DFT results

We ran SevenNet-0 (machine-learned potential) on C3Mo4 (R3m) (remark: without LO-TO splitting) and found that its highest-frequency Γ mode without LO–TO splitting is 628 cm⁻¹.
We ran r2SCAN on the (010) surface of Gd4GeO8 (Pnma) (ending in half a plane of O over half a plane of Gd, half a plane of Gd, half a plane of O and O) and found that its displacement of surface oxygen atoms away from the middle of the slab is 0.04 angstrom.